DFT results

Calculations on valence-band holes in GaMg₂CuSe₄ (space group #121) with HSE06+SOC yield a highest power factor normalised by the relaxation time at 300 K of 11 ×10¹⁰ W/(m K² s), a highest power factor normalised by the relaxation time at 600 K of 33 ×10¹⁰ W/(m K² s) and a highest power factor normalised by the relaxation time at 900 K of 48 ×10¹⁰ W/(m K² s).

Calculations on holes in MoO2Br2 (space group Cc) with r2SCAN+SOC (remark: The undoped crystal's own electrons and holes change the coefficient by 10 μV/K or more up to 10¹⁸ per cm³ at 900 K, and the second set's often at heavier doping and lower temperature too. Those values hang on the gap, and on giving electrons and holes the same relaxation time. r2SCAN usually makes a gap too narrow. HSE06 gives these bands a gap of 1.98 eV) yield a highest power factor normalised by the relaxation time at 300 K of 12 ×10¹⁰ W/(m K² s), a highest power factor normalised by the relaxation time at 600 K of 28 ×10¹⁰ W/(m K² s) and a highest power factor normalised by the relaxation time at 900 K of 36 ×10¹⁰ W/(m K² s).

With HSE06+SOC, we obtain for negative charge carriers (e⁻) in CuBa₂O₂F (space group #166) a highest power factor normalised by the relaxation time at 300 K of 18 ×10¹⁰ W/(m K² s), a highest power factor normalised by the relaxation time at 600 K of 43 ×10¹⁰ W/(m K² s) and a highest power factor normalised by the relaxation time at 900 K of 64 ×10¹⁰ W/(m K² s).

Calculations on negative charge carriers (e⁻) in TaIrSr₂O₆ (space group #12) with r2SCAN+SOC yield a highest power factor normalised by the relaxation time at 300 K of 24 ×10¹⁰ W/(m K² s), a highest power factor normalised by the relaxation time at 600 K of 50 ×10¹⁰ W/(m K² s) and a highest power factor normalised by the relaxation time at 900 K of 76 ×10¹⁰ W/(m K² s).

Calculations on valence-band holes in In₂Sr₃P₄ (space group #58) with r2SCAN+SOC (remark: The undoped crystal's own electrons and holes change the coefficient by 10 μV/K or more up to 10¹⁸ per cm³ at 900 K, and the second set's often at heavier doping and lower temperature too. Those values hang on the gap, and on giving electrons and holes the same relaxation time. r2SCAN usually makes a gap too narrow. HSE06 gives these bands a gap of 1.33 eV) yield a highest power factor normalised by the relaxation time at 300 K of 6.0 ×10¹⁰ W/(m K² s), a highest power factor normalised by the relaxation time at 600 K of 17 ×10¹⁰ W/(m K² s) and a highest power factor normalised by the relaxation time at 900 K of 29 ×10¹⁰ W/(m K² s).

With HSE06+SOC, we obtain for valence-band holes in GaMg₂CuS₄ (space group #121) a highest power factor normalised by the relaxation time at 300 K of 20 ×10¹⁰ W/(m K² s), a highest power factor normalised by the relaxation time at 600 K of 38 ×10¹⁰ W/(m K² s) and a highest power factor normalised by the relaxation time at 900 K of 46 ×10¹⁰ W/(m K² s).

With HSE06+SOC, we obtain for electrons in Au2B2SeS3 (space group C2) a highest power factor normalised by the relaxation time at 300 K of 6.6 ×10¹⁰ W/(m K² s), a highest power factor normalised by the relaxation time at 600 K of 26 ×10¹⁰ W/(m K² s) and a highest power factor normalised by the relaxation time at 900 K of 51 ×10¹⁰ W/(m K² s).

With HSE06+SOC, we obtain for negative charge carriers (e⁻) in ordered In₀.₈₇₅Ga₀.₁₂₅P (space group #216) a (PF/τ)_max (900 K, abs(S) ≥ 100 μV/K) of 6.0 ×10¹⁰ W/(m K² s).